| formula | symmetry | functional | result |
|---|---|---|---|
| RhMnTiGe | #216 | PET-OMat-S+D3(BJ) (machine-learned potential) | cell volume (Z = 4) 206.9 Å³ |
| V12IrAl3 | Pmmm | r2SCAN meta-GGA | volume of the unit cell (16 atoms) 217.3 Å³ |
| CaFe3Si4O12 | P21 | r2SCAN+U | cell volume V 447.6 Å³; number of formula units Z 2 |
| FeTaGe | #62 | r2SCAN meta-GGA | unit cell volume 174.4 Å³; number of atoms in the cell 12 |
| PtPd2I6 | #12 | r2SCAN+rVV10 | volume of the conventional unit cell (Z = 2) 582.1 Å³ |
| NdSn3Sb5 | P3m1 | DFT (PBEsol) | volume of the conventional unit cell (Z = 1) 268.2 Å³ |
| Hf2MgCaP4 | #123 | DFT (PBE) | unit cell volume 154.8 Å³; number of formula units Z 1; volume per atom 19.35 Å³ |
| BaGeTe3 | P-1 | DFT (PBEsol) | conventional cell volume 355.3 Å³; number of atoms in the cell 10 |
| C2N2 | Pbca | rev-vdW-DF2 | unit-cell volume (Z = 4) 261.5 Å³ |
| VTiSi2 | #25 | DFT (PBE) | volume of the conventional unit cell 56.58 Å³; number of atoms in the cell 4 |
| BiZnCa4 | #99 | r2SCAN meta-GGA | unit cell volume (6 atoms) 194.9 Å³ |
| GaMnPd2 | #225 | WC | volume of the unit cell (16 atoms) 228.7 Å³ |
| GeS | Cmcm | r2SCAN+rVV10 | volume of the unit cell (Z = 4) 191.6 Å³ |
| C6H2BrF3 | #7 | r2SCAN+rVV10 | volume of the conventional unit cell (Z = 2) 298.3 Å³; volume per atom 12.43 Å³ |
| SnGeF8 | #12 | DFT-LDA | unit cell volume 232.2 Å³; number of atoms in the cell 20 |
| Sc8Fe2In3Ga3 | I4/mmm | PET-OMat-S (machine-learned potential) | unit cell volume 620.0 Å³; number of formula units Z 2; volume per atom 19.38 Å³ |
| TiSi | Cmmm | DFT (PBEsol) | unit cell volume 56.43 Å³; number of atoms in the cell 4 |
| Au4YP2F | #64 | r2SCAN+rVV10 | unit-cell volume 1238 Å³; number of formula units Z 8; volume per atom 19.35 Å³ |
| Al2Ni10Se3S | #38 | r2SCAN+rVV10 | unit cell volume (32 atoms) 451.4 Å³ |
| Al2CaTe4 | #97 | r2SCAN meta-GGA | unit cell volume (14 atoms) 449.6 Å³ |
| Hf3Se4Te2 | #12 | rVV10 | cell volume 503.3 Å³; number of atoms in the cell 18 |
| YAgSSe | P21 | PET-MAD-S 1.6 (machine-learned potential) | unit cell volume (Z = 2) 185.7 Å³ |
| TaCu2RbSe4 | #40 | r2SCAN meta-GGA | unit-cell volume 863.7 Å³; number of formula units Z 4; volume per atom 26.99 Å³ |
| In2AuBa8 | #12 | DFT (PBEsol) | conventional cell volume (22 atoms) 915.5 Å³ |
| SnAuMgAg | #216 | DFT (PBE) | unit-cell volume (Z = 4) 322.0 Å³ |
| ZrAgTeO6 | #15 | r2SCAN meta-GGA | unit cell volume (Z = 4) 483.8 Å³ |
| beryllium titanate | #12 | r2SCAN meta-GGA | conventional cell volume (20 atoms) 181.6 Å³; volume per atom 9.080 Å³ |
| BaCa2Bi2 | P-3m1 | DFT (PBEsol) | volume of the unit cell (Z = 1) 196.4 Å³ |
| SnZnHg2Cs2Sb4 | #156 | HSE06 hybrid DFT | unit cell volume (Z = 1) 373.3 Å³ |
| Pd2YLa | #6 | r2SCAN meta-GGA | unit cell volume 95.69 Å³; number of atoms in the cell 4 |
| Sn3Au3AgIn2 | #156 | SevenNet-l3i5 (machine-learned potential) | volume of the conventional unit cell 221.2 Å³; number of atoms in the cell 9 |
| Pt12FeMn3 | #123 | PET-OMat-S (machine-learned potential) | cell volume V (Z = 1) 240.9 Å³; volume per atom 15.06 Å³ |